Calculated properties

compound, symmetry, functional, remark, result
MgCuNaTe2, R3m, DFT-r2SCAN, -, "unit cell volume (hexagonal axes, Z = 6) 831.9 Å³; volume per atom 27.73 Å³"
GaCu2Sc2, P4/mbm, PET-MAD-S 1.6 (machine-learned potential), -, unit cell volume 168.1 Å³; number of formula units Z 2; volume per atom 16.81 Å³
MnPd, Pm-3m, DFT (LDA), -, unit-cell volume (Z = 1) 27.06 Å³
HgMgSe2, Cm, DFT-r2SCAN, -, conventional cell volume 445.3 Å³; number of atoms in the cell 16
Pd6MnV2, C2/m, DFT-r2SCAN, -, volume of the unit cell (Z = 2) 263.7 Å³
Cd3HgCl4F4, P-3m1, HSE06+D3, -, unit-cell volume 225.4 Å³; number of formula units Z 1
Co2CuO4H, R-3m, r2SCAN+U, -, volume of the unit cell (hexagonal axes) 209.3 Å³; number of formula units Z 3
RuFe2Sr3O9, P4/mmm, DFT-r2SCAN, -, unit cell volume (Z = 1) 175.2 Å³
Sr2SiS4, Ama2, PET-OMAD-S (machine-learned potential), -, unit cell volume 683.7 Å³; number of atoms in the cell 28
Cd4Zn2Al, I4/mmm, optB86b-vdW, -, volume of the unit cell (14 atoms) 289.5 Å³
NaBiTi2O6, P4mm, MACE-MPA-0 (machine-learned potential), doubtful: it relaxed to a cell whose proportions differ from the given one's by over 8%, volume of the conventional unit cell 135.6 Å³; number of formula units Z 1
WNb2Ge2Si4, C2/m, DFT-r2SCAN, -, cell volume (18 atoms) 265.6 Å³
AlBiPAs, P3m1, DFT-PBE, -, conventional cell volume (Z = 1) 114.5 Å³
BiSb3Te6, Pm, rVV10, -, cell volume V 347.1 Å³; number of formula units Z 1
HfSi7, Fm-3m, DFT-PBEsol, -, unit cell volume (Z = 4) 471.3 Å³; volume per atom 14.73 Å³
Zr3ScP2, I4mm, DFT-r2SCAN, -, unit-cell volume 222.5 Å³; number of formula units Z 2; volume per atom 18.54 Å³